First-principles data

We ran HSE06 on FePaAsO<sub>5</sub> (C2/c) and found that its largest sphere-integrated Fe moment magnitude is 3.28 μB.
When Bi<sub>2</sub>CoPdO<sub>6</sub> (P2<sub>1</sub>/c) is calculated with HSE06, the largest sphere-integrated Co moment magnitude is 2.58 μB.
When ZrVO4 (Cmmm) is calculated with HSE06, the largest sphere-integrated V moment magnitude is 0.82 μB.
When Ni<sub>8</sub>RhS<sub>8</sub> (Fm-3m) is calculated with HSE06, the largest sphere-integrated Ni moment magnitude is 1.24 μB, the largest sphere-integrated S moment magnitude is 0.25 μB and the largest sphere-integrated Rh moment magnitude is 0.15 μB.
We ran HSE06 on C<sub>26</sub>H<sub>28</sub>Cl<sub>2</sub>CuN<sub>4</sub>O<sub>8</sub> (P-1) and found that its largest sphere-integrated Cu moment magnitude is 0.69 μB.
When Y2NiRhO6 (C2/m) is calculated with HSE06, the largest sphere-integrated Ni moment magnitude is 1.66 μB, the largest sphere-integrated Rh moment magnitude is 0.58 μB and the largest sphere-integrated O moment magnitude is 0.10 μB.
We ran HSE06 on InTiSn2Cl8 (P-1) and found that its largest sphere-integrated Ti moment magnitude is 0.82 μB.
When CuNiCrO<sub>4</sub> (Imma) is calculated with HSE06, the largest sphere-integrated Cr moment magnitude is 2.32 μB, the largest sphere-integrated Ni moment magnitude is 1.25 μB, the largest sphere-integrated Cu moment magnitude is 0.76 μB and the largest sphere-integrated O moment magnitude is 0.16 μB.